DFT results

According to hybrid DFT (HSE06), TcK2OCl5 (Pnma, #62) has a calculated band gap of 2.29 eV. According to hybrid DFT (HSE06), CrVO4-type TiPO4 has a calculated band gap of 3.24 eV. According to hybrid DFT (HSE06), CaWO4·2H2O (C2/c, #15) has a calculated band gap of 6.74 eV. According to DFT (r2SCAN), Zr2HfBC (C2/c, #15) has a calculated band gap of 0.00 eV. At the hybrid DFT (HSE06) level, PbBiBS4 (P21) shows a calculated band gap of 2.60 eV. According to DFT (r2SCAN), NiRh2Ge (Fmmm, #69) has a calculated band gap of 0.00 eV. According to HSEsol, NaAg2AsSe4 (I-4, #82) has a calculated band gap of 1.22 eV. At the MS0 level, KSbSe2 (R-3m, #166) shows a calculated band gap of 0.87 eV. At the DFT-PBEsol level, Zr3C(11-20) (R-3m, #166) (9.7 Å thick film) shows a calculated band gap of 0.00 eV. At the hybrid DFT (HSE06) level, Na2Te2AsPO10 (P1, #1) shows a calculated band gap of 4.94 eV. At the hybrid DFT (HSE06) level, MoPt2-type Pt2W(010) (7.9 Å thick film) shows a calculated band gap of 0.00 eV. According to BLYP+D3(BJ), CuCsC2 (P4_2/mmc, #131) has a calculated band gap of 1.72 eV. According to hybrid DFT (HSE06), C10H4Ba2O9 (C2/c, #15) has a calculated band gap of 3.75 eV. At the hybrid DFT (HSE06) level, CdZnNi2Mg4Ba2 (P4mm, #99) shows a calculated band gap of 0.00 eV. At the r²SCANh level, pyroxene-type GaBiO3 shows a calculated band gap of 3.11 eV. According to LAK, IrPdGe2 (Pmn21) has a calculated band gap of 0.00 eV. At the HLE17 level, K2SCl6 (C2/m) shows a calculated band gap of 2.29 eV. At the DD-RSH-CAM with spin-orbit coupling level, LiBa2AlC4N8 (P2_12_12_1, #19) shows a calculated band gap of 7.08 eV. At the hybrid DFT (HSE06) level, WLa6O12 (R-3, #148) shows a calculated band gap of 4.72 eV. According to hybrid DFT (HSE06), CoLi2I4 (I-42m, #121) has a calculated band gap of 3.39 eV. According to hybrid DFT (HSE06), AlGaN2 (Cmmm, #65) has a calculated band gap of 4.20 eV. At the B1WC level, VS2H (R3m, #160) shows a calculated band gap of 1.89 eV. At the DFT-PBEsol level, Nb3SnC2Ge2 (Pmm2, #25) shows a calculated band gap of 0.00 eV. According to AM05, Ga2Pt2Y (P4/nmm, #129) has a calculated band gap of 0.00 eV. According to hybrid DFT (HSE06), Y10Si3Se7 (C2/m, #12) has a calculated band gap of 0.00 eV. According to hybrid DFT (HSE06), Cu3TaTi4 (P4/mmm, #123) has a calculated band gap of 0.00 eV. At the hybrid DFT (HSE06) level, CdBaO2 (P3_221, #154) shows a calculated band gap of 2.98 eV. According to hybrid DFT (HSE06), AlInPSb (Cm) has a calculated band gap of 1.28 eV. According to hybrid DFT (HSE06), EuFeP2O7 (P-1) has a calculated band gap of 2.26 eV. According to hybrid DFT (HSE06), HgAs4 (P41212) has a calculated band gap of 0.36 eV. At the DD-r²SCANH with spin-orbit coupling level, InZn2NaTe4 (I-4, #82) shows a calculated band gap of 1.56 eV. According to DFT (r2SCAN), Rb2MnFeC6N6 (R-3m, #166) has a calculated band gap of 2.95 eV.